Simulation summary

formula; symmetry; theory; result
LiCrV(P2O7)2; P1; r2SCAN+U; "energy above hull 7 meV/atom; density 3.02 g/cm³"
NaMg2VF8; Cmmm; r2SCAN+U; "energy above hull 31 meV/atom; density 3.25 g/cm³"
Cs2RbNbTe4; I-42m; r2SCAN+rVV10; "energy above hull 55 meV/atom; cohesive energy 3.38 eV/atom; density 4.40 g/cm³; formation energy with spin-orbit coupling -0.976 eV/atom"
Cu2Fe3Nb(PO4)6; P1; r2SCAN+U; "energy above hull 41 meV/atom; density 3.62 g/cm³"